1. tetragonal CuCd2 (space group #123): r2SCAN+SOC unit cell volume 104.7 Å³, number of atoms in the cell 6
2. orthorhombic Bi2PbNa (space group #35): DFT (r2SCAN) unit cell volume 246.1 Å³, number of atoms in the cell 8, volume per atom 30.76 Å³
3. tetragonal AlCr2V3 (space group #123): DFT (r2SCAN) unit cell volume 77.16 Å³, number of atoms in the cell 6
4. monoclinic CdZnGeSiO6 (space group #7): MACE-MPA-0 (machine-learned potential) unit cell volume 193.4 Å³, number of formula units Z 2
5. cubic TiCaO3: DFT (r2SCAN) unit cell volume (5 atoms) 57.51 Å³, volume per atom 11.50 Å³
6. B2 LiAg: PET-OMat-S (machine-learned potential) unit cell volume (2 atoms) 32.20 Å³
7. hexagonal Ag4AuZr (space group #191): r2SCAN+SOC unit cell volume 108.8 Å³, number of formula units Z 1
8. In5P3S3 (space group Pmm2): DFT (r2SCAN) unit cell volume 294.1 Å³, number of atoms in the cell 11
9. orthorhombic NaP3O4Br2 (space group #38): DFT (r2SCAN) unit cell volume (20 atoms) 296.6 Å³
10. orthorhombic FeKO2 (space group #61): HSE06+D3 unit cell volume 972.8 Å³, number of atoms in the cell 64, volume per atom 15.20 Å³
11. rhombohedral Sr3As2O8 (space group #166): DFT (r2SCAN) unit cell volume (hexagonal axes) 542.5 Å³, number of atoms in the cell 39
12. cubic NiSi2 (space group #225): rSCAN unit cell volume (Z = 4) 156.0 Å³, volume per atom 13.00 Å³
13. Pd8Se (space group I4/mmm): DFT (r2SCAN) unit cell volume 272.9 Å³, number of atoms in the cell 18, volume per atom 15.16 Å³
14. rhombohedral NiBaH6 (space group #166): DFT (r2SCAN) unit cell volume (hexagonal axes) 262.3 Å³, number of formula units Z 3
15. monoclinic CdMg8Na7OF23 (space group #6): DFT (r2SCAN) unit cell volume (40 atoms) 444.4 Å³, volume per atom 11.11 Å³
16. monoclinic In4PO4Cl (space group #12): SevenNet-l3i5 (machine-learned potential) unit cell volume (20 atoms) 367.7 Å³, volume per atom 18.38 Å³